DFT results

formula & method & volume of the conventional unit cell [Å³] & number of atoms in the cell \\
\hline
B11 ZrAg & PET-OMat-S (machine-learned potential) & 81.09 & 4 \\